Calculated properties

[r2SCAN+rVV10] Bi2 Ge3 Te6 (R3m, no. 160): Bi RMS displacement per axis at 0 K = 0.038 Å, Ge RMS displacement per axis at 0 K = 0.050 Å, Te RMS displacement per axis at 0 K = 0.042 Å
[r2SCAN+rVV10 with HSE06 band edges] RbLaSe2(10-14)/Ge(100) heterojunction: valence band offset (RbLaSe2 relative to Ge) = -1.91 eV, conduction band offset (RbLaSe2 relative to Ge) = 0.290 eV
[DFT (r2SCAN)] Cd1 Hg2 Ti1 (P4/mmm, no. 123): net magnetization = 0.39 μB/atom
[DFT-PBEsol] Si-III (remark: doubtful: two programs disagree under PBEsol): αV/3 (300 K) = 0.056 ppm/K [lab value: Si (cubic, Fd-3m): linear thermal expansion coefficient 2.56 10⁻⁶/K (300 K)]
[r2SCAN with HSE06 band edges] lakargiite (CaZrO3): p-type pinning level above the valence band edge = 1.75 eV, n-type doping limit (E_CBM − EF) = 0.23 eV
[DFT (r2SCAN)] Al2 Ga3 Y1 (C2/c, no. 15): ε1 at 633 nm = -11, imaginary part of the dielectric constant at a wavelength of 633 nm = 37
[HSE06 + spin-orbit coupling] CuSCN (P63mc), holes: Seebeck coefficient at 600 K and a carrier concentration of 1e+18 cm⁻³ = 634 μV K⁻¹, Seebeck coefficient at 600 K and a carrier concentration of 1e+19 cm⁻³ = 436 μV K⁻¹, Seebeck coefficient at 600 K and a carrier concentration of 1e+20 cm⁻³ = 245 μV K⁻¹, Seebeck coefficient at 600 K and a carrier concentration of 1e+21 cm⁻³ = 87 μV K⁻¹
[r2SCAN shifted to the HSE06 gap] Pr6Si4S17 (P-1): RI (long-wavelength limit) = 2.38, ε_inf = 5.68, refractive index n (λ = 589 nm) = 2.50, long-wavelength birefringence = 0.053, birefringence Δn at 589 nm = 0.062, νd = 16
[DFT (LDA)] C20H10I8O4 (P-1, no. 2) (remark: doubtful): hole conductivity effective mass (directional harmonic mean) = 1.815 m_e
[DFT (r2SCAN)] Au8 Cu1 Zn2 (C2/m, no. 12): Cu 3d PDOS at EF (states/eV/Cu atom) = 0.12, Au 5d PDOS at EF (states/eV/Au atom) = 0.071, Zn 3d PDOS at EF (states/eV/Zn atom) = 0.005
[DFT (r2SCAN)] defect chalcopyrite ZnGa2Se4, T = 600 K: third-order force as a percentage of the second-order force for classical thermal displacements = 25, percentage contribution of four-phonon processes to the scattering of heat-carrying phonons = 14, percent of lattice heat conduction due to interband phonon tunneling = 3
[DFT-PBEsol] Mg2 S1 Se1 (R-3m, no. 166), (0001) in-plane biaxial strain of +1%, no out-of-plane cell relaxation: lowest ω_opt(Γ) (< 0 if imaginary) = 129.5 cm^-1